Calculated properties

iridium magnesium aluminum boride Ir4Mg4AlB [C2/m] | PET-OMAD-S (machine-learned potential) | unit cell volume 311.3 Å³ | number of formula units Z 2 | volume per atom 15.56 Å³
zinc-blende SiGe [F-43m] | GFN1-xTB (tight binding) | volume of the conventional unit cell 185.1 Å³ | number of atoms in the cell 8
MoSbF6 [R-3] | PBEsol | cell volume (hexagonal axes, 24 atoms) 388.8 Å³
α-PtO2 [P-3m1] | r²SCAN+D3(BJ) | volume of the unit cell 34.50 Å³ | number of atoms in the cell 3
KTP-type RbTiPO5 | r2SCAN | unit cell volume 893.7 Å³ | number of atoms in the cell 64 | volume per atom 13.96 Å³
intermetallic FeAu7 [Fm-3m] | BEEF-vdW (remark: not the ground state) | cell volume V (32 atoms) 579.3 Å³ | volume per atom 18.10 Å³
Li2BeSiTe4 [Fmm2] | r2SCAN | conventional cell volume 870.1 Å³ | number of atoms in the cell 32
GaTi3N4 [I4/mmm] | r2SCAN | conventional cell volume (Z = 2) 152.5 Å³ | volume per atom 9.530 Å³